{"formula": "Ra2MgReO6", "sg": "Fm-3m", "xc": "r²SCAN", "cell volume [Å³]": 554.0, "number of formula units Z": 4}
{"formula": "FeSnF6", "sg": "R-3", "xc": "PET-OMat-S (machine-learned potential)", "cell volume (hexagonal axes) [Å³]": 363.5, "number of formula units Z": 3, "volume per atom [Å³]": 15.14}
{"formula": "Y3Sc2InN6", "sg": "P2/m", "xc": "MACE-MPA-0+D3(BJ) (machine-learned potential)", "unit cell volume [Å³]": 158.0, "number of formula units Z": 1, "volume per atom [Å³]": 13.17}
{"formula": "NaScV2O7", "sg": "C2", "xc": "r²SCAN", "volume of the conventional unit cell (Z = 2) [Å³]": 298.1}
{"formula": "TaNbP2", "sg": "Pmc21", "xc": "GGA-PBEsol", "unit cell volume [Å³]": 124.4, "number of formula units Z": 2}
{"formula": "NbWMo", "sg": "P3m1", "xc": "r²SCAN", "unit cell volume (Z = 1) [Å³]": 49.17}
{"formula": "Cr3Si-type V3Ge", "xc": "LDA", "unit cell volume [Å³]": 101.5, "number of atoms in the cell": 8}
{"formula": "HfSn2SiO8", "sg": "Pm", "xc": "MACE-MPA-0 (machine-learned potential)", "unit cell volume (12 atoms) [Å³]": 136.9}
{"formula": "FeCo3", "sg": "P-6m2", "xc": "rVV10", "conventional cell volume (Z = 1) [Å³]": 44.80}
{"formula": "Fe3Mn2PdNi6", "sg": "Pmm2", "xc": "HSE06", "remark": "doubtful: the cell isn't fully relaxed", "volume of the conventional unit cell (12 atoms) [Å³]": 150.2, "volume per atom [Å³]": 12.52}
{"formula": "Ag4AsI", "sg": "I4/mmm", "xc": "PET-OMAD-S (machine-learned potential)", "unit cell volume [Å³]": 268.2, "number of atoms in the cell": 12, "volume per atom [Å³]": 22.35}
{"formula": "TiSn", "sg": "P63/mmc", "xc": "PET-OMat-S (machine-learned potential)", "unit cell volume [Å³]": 88.93, "number of atoms in the cell": 4}
{"formula": "RhGa5", "sg": "I4/mcm", "xc": "r²SCAN", "cell volume V (Z = 4) [Å³]": 400.6, "volume per atom [Å³]": 16.69}
{"formula": "AlTe", "sg": "P-6m2", "xc": "r2SCAN+rVV10", "cell volume V (8 atoms) [Å³]": 250.3}
{"formula": "gamma-GaSe", "xc": "r2SCAN+D3(BJ)", "unit cell volume (hexagonal axes) [Å³]": 293.9, "number of atoms in the cell": 12}
{"formula": "Pd3SnO8", "sg": "P21/c", "xc": "r2SCANh", "conventional cell volume (Z = 2) [Å³]": 257.3}
{"formula": "CoNiSn4", "sg": "R-3m", "xc": "GGA-PBEsol", "volume of the conventional unit cell (hexagonal axes, 18 atoms) [Å³]": 348.4}
{"formula": "Ca8N4S", "sg": "F-43m", "xc": "r²SCAN", "cell volume V (52 atoms) [Å³]": 1167}
{"formula": "scheelite-type SrMoO4", "xc": "r²SCAN", "cell volume V (24 atoms) [Å³]": 352.0}
{"formula": "PdSn", "sg": "P63/mmc", "xc": "SCAN", "cell volume [Å³]": 79.62, "number of atoms in the cell": 4}
{"formula": "Li2Ba2SbBi", "sg": "P-6m2", "xc": "rVV10", "unit cell volume [Å³]": 197.7, "number of atoms in the cell": 6}
{"formula": "MgOsO4", "sg": "Pnc2", "xc": "r²SCAN", "volume of the unit cell [Å³]": 127.4, "number of atoms in the cell": 12}
{"formula": "Heusler ZrNi2In", "sg": "Fm-3m", "xc": "PET-MAD-S 1.6 (machine-learned potential)", "cell volume V (16 atoms) [Å³]": 246.6, "volume per atom [Å³]": 15.41}
{"formula": "Ag2Ba3O6", "sg": "I4/mmm", "xc": "r²SCAN", "unit cell volume (Z = 2) [Å³]": 369.4}
{"formula": "Ba2TaSnO6", "sg": "P4/mmm", "xc": "MACE-MPA-0 (machine-learned potential)", "unit cell volume (Z = 1) [Å³]": 150.4}
{"formula": "VPt8", "sg": "I4/mmm", "xc": "r²SCAN", "unit cell volume [Å³]": 269.6, "number of formula units Z": 2}
{"formula": "HfTiCSi", "sg": "Pmc21", "xc": "GGA-PBE", "conventional cell volume [Å³]": 106.5, "number of formula units Z": 2}
{"formula": "Ba2FeCrO5", "sg": "Pmma", "xc": "r2SCAN+U", "conventional cell volume (36 atoms) [Å³]": 560.5}
{"formula": "Ca2TaN3", "sg": "C2/c", "xc": "HSE06", "conventional cell volume (24 atoms) [Å³]": 367.1}
{"formula": "TaNb2Se6H3", "sg": "Cc", "xc": "r2SCAN+D3(BJ)", "cell volume (48 atoms) [Å³]": 806.5, "volume per atom [Å³]": 16.80}
{"formula": "PbThO2(TeO3)", "sg": "Cm", "xc": "r2SCANh", "cell volume [Å³]": 268.3, "number of atoms in the cell": 16}
{"formula": "Mn3CoAs3", "sg": "Pnma", "xc": "r²SCAN", "cell volume (Z = 4) [Å³]": 446.0}